Simulation summary

Be2HgZn3Te6 (Cm), neutral Zn vacancy (site 3 of 3), 36-atom cell, from the pure elements / PET-OMat-S+D3(BJ) (machine-learned potential) / formation energy E_f 1.73 eV
Cd₂MgTe₃ (Cm, No. 8), v_Cd⁰ defect (site 1 of 4), relative to the pure elements, supercell of 36 atoms / TM (remark: doubtful: it includes the strain energy of another functional's geometry) / formation energy E_f 2.66 eV
Zn₄AuCa₅ (P4/mmm, No. 123), v_Zn⁰ defect (site 1 of 2), relative to the pure elements, supercell of 40 atoms / HSE06 hybrid DFT (remark: doubtful: it includes the strain energy of another functional's geometry) / formation energy E_f 0.73 eV
OsZnBa₂O₆ (Fm3̄m, No. 225), v_Zn⁰ defect, Zn-rich conditions / r2SCAN meta-GGA / formation energy E_f 2.45 eV
CoNiCuSi (F-43m), neutral Si-on-Ni antisite, 32-atom cell, from the pure elements / r2SCAN meta-GGA / formation energy E_f 1.58 eV
Cu₄La₂CaSi₄ (Immm, No. 71), v_Cu⁰ defect (4-fold site), relative to the pure elements, supercell of 33 atoms / MACE-MPA-0 (machine-learned potential) / formation energy E_f 1.36 eV
Y₆Ge₂Se₃S (P1̄, No. 2), S_Ge⁰ defect, relative to the pure elements, supercell of 36 atoms / r2SCAN meta-GGA / formation energy E_f -2.12 eV
cubic NpP₂O₇, v_O⁰ defect, O-rich growth, Wyckoff site 4b at x = 0.5, y = 0.5, z = 0.5 / r2SCAN meta-GGA (remark: Another defect let the crystal relax to a form that is 5 meV per atom lower, so the crystal is unstable at 0 K, and these numbers are for the undistorted form) / formation energy E_f 4.04 eV
CrRh4Ga3 (R-3m), neutral Rh vacancy (14-fold site), 32-atom cell, from the pure elements / DFT (PBEsol) / formation energy E_f 1.65 eV
Hf₁₂O₂₃ (Cm, No. 8), v_Hf⁰ defect, Hf-rich conditions / r2SCAN meta-GGA / formation energy E_f 3.57 eV
SrI₄ (P1̄, No. 2), v_I⁰ defect (next to 2 I and 1 Sr), 30-atom cell, Sr-rich growth conditions / optB88-vdW (remark: doubtful: it includes the strain energy of another functional's geometry) / formation energy E_f -0.24 eV
ordered K₀.₄Li₀.₆I (C2/m, No. 12), v_K⁰ defect, relative to the pure elements, supercell of 30 atoms / WC (remark: doubtful: it includes the strain energy of another functional's geometry) / formation energy E_f 4.00 eV
YCuO3 (Pbcm), neutral Cu vacancy, Cu-rich / r2SCAN meta-GGA / formation energy E_f 4.07 eV
ordered Ta₂W₀.₅Mo₂.₅ (P4/mmm, No. 123), v_Mo⁰ defect (site 1 of 3), relative to the pure elements, supercell of 40 atoms / r2SCAN meta-GGA / formation energy E_f 3.56 eV
wolframite-type magnesium molybdate, v_O⁰ defect, 4g site at (0.28, 0.39, 0.06), under O-rich conditions / r2SCAN meta-GGA / formation energy E_f 4.76 eV
ordered Cd₀.₇₅Zn₀.₂₅Se (Pm, No. 6), v_Cd⁰ defect (site 3 of 3), relative to the pure elements, supercell of 32 atoms / MACE-MPA-0 (machine-learned potential) / formation energy E_f 2.05 eV
Cu₄ScP₂ (P4₂/mnm, No. 136), Sc_Cu⁰ defect, relative to the pure elements, supercell of 28 atoms / r2SCAN meta-GGA / formation energy E_f -0.17 eV
Zn₇CdS₆Te₂ (Cm, No. 8), Liᵢ⁰ defect, relative to the pure elements, supercell of 32 atoms / r2SCAN meta-GGA / formation energy E_f 0.67 eV
SnPdEr (P6̄2m, No. 189), v_Er⁰ defect, Er-rich conditions / r2SCAN meta-GGA / formation energy E_f 3.49 eV
PbSr₃Te₄ (P4/mmm, No. 123), Srᵢ⁰ defect, relative to the pure elements, supercell of 32 atoms / WC (remark: doubtful: it includes the strain energy of another functional's geometry) / formation energy E_f -0.84 eV
Mo₂C (dimolybdenum carbide) (Pbcn, No. 60), v_C⁰ defect, C-rich conditions / r2SCAN meta-GGA / formation energy E_f 0.96 eV
AlSc₄Mg₃ (P4/mmm, No. 123), Al_Mg⁰ defect (14-fold site), relative to the pure elements, supercell of 32 atoms / DFT (PBEsol) / formation energy E_f -0.99 eV
Pt₁₄HfMg (P4/mmm, No. 123), v_Pt⁰ defect (site 5 of 5), relative to the pure elements, supercell of 32 atoms / optB88-vdW (remark: doubtful: it includes the strain energy of another functional's geometry) / formation energy E_f 1.10 eV
WNbBa₂O₆ (Fm3̄m, No. 225), v_W⁰ defect, W-rich conditions / r2SCAN+U / formation energy E_f 0.47 eV